Calculated properties

Tl3Mg2F7 in #139; DFT-HSE06; calculated E_gap 4.62 eV